DFT results

When AuTa [No. 221] (superlattice period 1 + 1) is calculated with r2SCAN, the cell volume per atom is 18 Å3/atom.